tetragonal TiMn2Ga4 (I4/mmm)
functional: DFT-r2SCAN
ε2 at 0.5 eV excluding the intraband (Drude) term: 41
ε2 at 0.75 eV excluding the intraband (Drude) term: 37
ε2 at 1 eV excluding the intraband (Drude) term: 29
ε2 at 1.25 eV excluding the intraband (Drude) term: 24
ε2 at 1.5 eV excluding the intraband (Drude) term: 20
ε2 at 2 eV excluding the intraband (Drude) term: 19

LiAg3TiSe4 (P-43m)
functional: r²SCAN + SOC
SO split-off energy: 0.064 eV
valence-band spin splitting: 0.00 meV
spin-orbit-induced spin splitting in the conduction band: 0.00 meV